At the r2SCAN+SOC level, zinc-blende SiGe shows a unit cell volume of 171.3 Å³ and a number of formula units Z of 4.

According to PBE, Sc2TaNbO8 (space group Cmmm) has a conventional cell volume of 291.0 Å³ and a number of formula units Z of 2.

According to MACE-MPA-0 (machine-learned potential), gallium vanadate (GaVO₄) (space group Cmcm) has a cell volume of 294.8 Å³ and a number of atoms in the cell of 24.

At the LDA level, Ag₂SnTe₃ (space group Cmc2₁) shows a volume of the conventional unit cell of 764.5 Å³, a number of formula units Z of 4 and a volume per atom of 31.85 Å³.

According to r2SCAN-L, LiZrIrSi (space group F-43m) has a volume of the conventional unit cell (Z = 4) of 238.0 Å³.

At the HSE06 level, BaPtH2 (space group R-3m) shows a conventional cell volume (hexagonal axes) of 233.1 Å³ and a number of atoms in the cell of 12.

At the r2SCAN+rVV10 level, C₁₇H₁₅BrO₂S (space group P1̄) shows a unit cell volume of 708.5 Å³ and a number of atoms in the cell of 72.

At the HSEsol level, fcc Ca (space group Fm-3m) shows a unit cell volume of 170.2 Å³ and a number of atoms in the cell of 4.

According to MACE-MPA-0 (machine-learned potential), ThPS (space group P4/nmm) has a cell volume (6 atoms) of 127.1 Å³.

At the r²SCAN level, Zn3HgSe2STe (space group Pm) shows a unit cell volume of 199.0 Å³, a number of formula units Z of 1 and a volume per atom of 24.88 Å³.

According to r²SCAN, NiScTe (space group Pnma) has a cell volume V (12 atoms) of 216.1 Å³ and a volume per atom of 18.01 Å³.

According to PBE, niobium phosphide (NbP) (space group F4̄3m) has a unit cell volume of 173.6 Å³ and a number of formula units Z of 4.

According to WC, SnGe2Te3 (space group Immm) has a volume of the unit cell (Z = 2) of 341.0 Å³.

According to PBEsol, K2PdF4 (space group I4/mmm) has a unit cell volume (Z = 2) of 236.6 Å³.

According to PET-OMat-S (machine-learned potential), zinc-blende magnesium sulphide has a volume of the unit cell of 184.8 Å³, a number of formula units Z of 4 and a volume per atom of 23.10 Å³.

According to r²SCAN, K₂SiO₂(NH₂)₂ (space group P2₁/c) has a unit-cell volume (Z = 4) of 499.0 Å³.

At the LDA level, InGaN₂ (space group Pmn2₁) shows a volume of the unit cell of 103.3 Å³, a number of formula units Z of 2 and a volume per atom of 12.91 Å³.

At the r²SCAN level, LaPtCuGe₂ (space group I4̄m2) shows a unit cell volume (Z = 2) of 189.1 Å³.

According to r2SCAN+rVV10, TlRaBiTeO₆ (space group F4̄3m) has a cell volume V of 619.6 Å³, a number of atoms in the cell of 40 and a volume per atom of 15.49 Å³.

According to r2SCAN+U, V2SiO5 (space group Fddd) has a volume of the unit cell of 718.1 Å³ and a number of atoms in the cell of 64.

At the PET-MAD-S 1.6+D3(BJ) (machine-learned potential) level, Rb₅PH₂ (space group P4/mmm) shows a conventional cell volume of 293.7 Å³ and a number of atoms in the cell of 8.

According to PET-MAD-S 1.6 (machine-learned potential), W₂VSi₂Ge (space group Cmmm) has a cell volume V (12 atoms) of 170.6 Å³.

According to WC, TaAl (space group Pm-3m) has a unit cell volume (Z = 1) of 32.91 Å³ and a volume per atom of 16.46 Å³.

According to r²SCAN, GaGeIO₆ (space group P312) has a volume of the conventional unit cell of 111.2 Å³, a number of formula units Z of 1 and a volume per atom of 12.36 Å³.